First-principles data

- HfSi2 on InGaAs2(001): r2SCAN with HSE06 band edges (remark: this method failed a lab check: a barrier's change between two contacts on one III–V crystal; this method failed a lab check: a barrier's change between two nitrides or other such compounds on Si or Ge) φ$_{Bn}$ -0.15 eV, φ$_{Bp}$ 0.67 eV
- cubic CsBr(110) with a cubic Fe(110) overlayer: r2SCAN+rVV10 with HSE06 band edges (remark: this method failed a lab check: a barrier's change between two metals on one substrate) φ$_{Bn}$ 1.86 eV, φ$_{Bp}$ 3.71 eV
- orthorhombic Ag$_{3}$PS$_{4}$(110) with a bct In(110) overlayer: r2SCAN+rVV10 with HSE06 band edges (remark: this method failed a lab check: a barrier's change between two metals on one substrate) φ$_{Bn}$ 1.10 eV, φ$_{Bp}$ 1.20 eV
- NiSi2 on AlSb(110): r2SCAN with HSE06 band edges (remark: this method failed a lab check: a barrier's change between two contacts on one III–V crystal; this method failed a lab check: a barrier's change between two nitrides or other such compounds on Si or Ge) φ$_{Bn}$ 0.91 eV, φ$_{Bp}$ 0.66 eV
- orthorhombic Si$_{2}$N$_{2}$O(100) with an orthorhombic CuSe$_{2}$(010) overlayer, lattice match 2: r2SCAN+rVV10 with HSE06 band edges (remark: this method failed a lab check: a barrier's change between two metals on one substrate) φ$_{Bn}$ 4.04 eV, φ$_{Bp}$ 2.61 eV
- CuAu(101) on bixbyite-structured Sc$_{2}$O$_{3}$(110): r2SCAN+rVV10 with HSE06 band edges φ$_{Bn}$ 2.71 eV
- trigonal Ge$_{2}$As$_{2}$Te$_{5}$(0001) with a hexagonal Yb$_{3}$Si$_{5}$(10$\bar{1}$0) overlayer: r2SCAN+rVV10 with HSE06 band edges (remark: this method failed a lab check: a barrier's change between two metals on one substrate) φ$_{Bn}$ -0.0994 eV, φ$_{Bp}$ 0.551 eV
- orthorhombic MoO$_{3}$(100) with a hexagonal Nb$_{2}$AlC(0001) overlayer: r2SCAN+rVV10 with HSE06 band edges (remark: this method failed a lab check: a barrier's change between two metals on one substrate) φ$_{Bn}$ 0.212 eV, φ$_{Bp}$ 2.99 eV